Simulation summary

Calculations on As2Mn3 (C2/m) with r²SCAN yield a states at the Fermi level per eV per atom of its element (Mn 3d) of 0.28, a states at the Fermi level per eV per atom of its element (As 4s) of 0.010 and a states at the Fermi level per eV per atom of its element (As 4p) of 0.22.
With r²SCAN, we obtain for the (0001) surface of ZnPtAsO6 (P-31c) (ending in half a plane of Zn over 3 O) a work function of 7.2 eV.
Calculations on a Ca interstitial in Al2Ca3O6 (I4/mmm) (under the most favorable growth conditions for the defect) with r2SCAN with HSE06 band edges (remark: further charges may be stable) yield a formation energy with Fermi level at valence band top (charge 0) of 5.59 eV.
With HSE06, we obtain for F4Fe (I41md) a volume of 13 Å³ per atom.
With r²SCAN, we obtain for aluminum nitride (000-1) contacted by platinum silicide an interface energy of 1.52 J/m².
Calculations on interstitial C in melt-quenched amorphous Al0.4O0.6 (⟨…⟩ over sites) with HSE06 (remark: this method missed its lab check; a learned potential made the glass; often inside a band) yield a vertical level above valence band (charge 0 to -1) of 5.79 eV, a vertical level below conduction band (charge 0 to -1) of -0.32 eV, a vertical level above valence band (charge -1 to -2) of 6.27 eV and a vertical level below conduction band (charge -1 to -2) of -0.78 eV.
Calculations on AuI3Na (C2/m) with r²SCAN yield a volume of 37 Å³ per atom.
Calculations on Cr4GaSe8 (F-43m) with time-dependent LDA yield a main peak of electron energy loss by TDDFT of 19.2 eV.
With r2SCAN+rVV10, we obtain for C19H38O7 (P1) a mean Bader basin volume (C) of 7.2 Å³, a mean Bader basin volume (H) of 5.1 Å³ and a mean Bader basin volume (O) of 16.9 Å³.
With r²SCAN, we obtain for AgF8K2Sn (P-1) an electron mass (at 7° from c) of 44 m_e.
With r2SCAN+U, we obtain for CaF6LiV (P312) an energy above hull of 0.0 meV/atom and a density of 3.16 g/cm³.
With r2SCAN+rVV10, we obtain for Na2S6Sn2Zn (Fdd2) (at T = 300 K) a frequency below which heat is carried in 100 nm grains (50%) of 35 cm-1 and a frequency below which heat is carried in 100 nm grains (90%) of 177 cm-1.
Calculations on ZrIrPdGa (F-43m) with r²SCAN yield a colour CIELAB (L*) of 70, a colour CIELAB (a*) of 4, a colour CIELAB (b*) of 1 and a colour CIELAB (C*) of 4.
Calculations on Ag2CrF7 (C2/c) with r2SCAN+U yield an energy above hull of 100 meV/atom and a density of 5.39 g/cm³.
Calculations on a (411) slab of Ag4Pd5 (I4/mmm) with r²SCAN yield a surface energy of 1.4 J/m².
With HSE06, we obtain for Ge 3d5/2 in Al6Ge5 (R-3c) a binding energy from the valence band top of 28.20 eV.
With r²SCAN, we obtain for In4MgZr5 (P4/mmm) a spin polarisation at Fermi level of -4 %.
With r2SCAN+U, we obtain for F10Fr4Np (I4/m) an energy above hull of 0.0 meV/atom and a density of 5.88 g/cm³.
With r²SCAN, we obtain for NbNiPtV (Pmmm) a formation energy of -0.4 eV per atom.
With r2SCAN+rVV10, we obtain for Mg4SSe3 (R3m) a vibrational free energy (50 K) of 38 meV/atom, a vibrational free energy (100 K) of 34 meV/atom, a vibrational free energy (200 K) of 17 meV/atom, a vibrational free energy (600 K) of -134 meV/atom and a vibrational free energy (1000 K) of -357 meV/atom.
Calculations on Mg2STe (I-42d) with vdW-DF3-opt2 yield a calculated band gap of 2.4 eV.
With r²SCAN, we obtain for Au3Ba6Zn (P21/m) a volume of 42 Å³ per atom.
With HSE06, we obtain for interstitial H in GeS4Si (I-4) a transition level above valence band (+1/-1) of 2.43 eV and a transition level below conduction band (+1/-1) of 1.15 eV.
Calculations on AsErPd (Pnma) with r²SCAN yield a mean Bader charge (Er) of 1.66 e, a mean Bader charge (Pd) of -0.55 e and a mean Bader charge (As) of -1.11 e.
With r2SCAN+rVV10, we obtain for BaLa2S4 (Pnma) a shear modulus of 28.9 GPa, a Young's modulus of 73.8 GPa, a Poisson ratio of 0.28, a density of 4.65 g/cm³, a hydrostatic bulk modulus of 53.7 GPa and a universal anisotropy index of 0.24. Measurements on BaLa2S4 (Th3P4 type, I-43d) find a density of 5.09 g/cm³ (X-ray density).
Calculations on AgAl3Au4Y2 (P-4m2) with r²SCAN yield a wavelength (dip in reflectance) of 430 nm and a reflectance (dip in reflectance) of 35 %.
With r2SCAN+rVV10, we obtain for RbBeScSe3 (P21/m) a hole mass (along b) of 0.25 m_e, a hole mass (at 7° from a) of 3.9 m_e and a hole mass (at 7° from the normal to the ab plane) of 19 m_e.
With r²SCAN, we obtain for ZnGaON (Pmc21) an elastic constant (C44) of 62.2 GPa, an elastic constant (C55) of 62.8 GPa and an elastic constant (C66) of 68.0 GPa.
With r2SCAN + SOC, we obtain for negative charge carriers (e⁻) in CaO6Pb2U (P21/c) (remark: The undoped crystal's own electrons and holes change the coefficient by 10 μV/K or more up to 10¹⁸ per cm³ at 900 K, and the second set's often at heavier doping and lower temperature too. Those values hang on the gap, and on giving electrons and holes the same relaxation time. r2SCAN usually makes a gap too narrow. HSE06 gives these bands a gap of 3.03 eV; The electrons are so heavy that they may hop rather than move in bands, which the calculation assumes) a Seebeck coefficient at 900 K (doping 1e+18 per cm³) of -758 μV/K, a Seebeck coefficient at 900 K (doping 1e+19 per cm³) of -625 μV/K, a Seebeck coefficient at 900 K (doping 1e+20 per cm³) of -426 μV/K and a Seebeck coefficient at 900 K (doping 1e+21 per cm³) of -223 μV/K.
With SevenNet-l3i5 (machine-learned potential), we obtain for Cu2HgSnTe4 (Aem2) a bulk modulus of 41 GPa.
Calculations on Br2NbSe2 (C2/m) with HSE06 + SOC yield a undoped conductivity over relaxation time (900 K) of 0.00053 ×10¹⁸ per Ω m s.
Calculations on Ta2Pt (I4/mmm) with r²SCAN yield a calculated band gap of 0.0 eV.